r2SCAN+rVV10 run on rock-salt LiBr (space group Fm-3m) finished: total spin moment per formula unit = 0.00 μB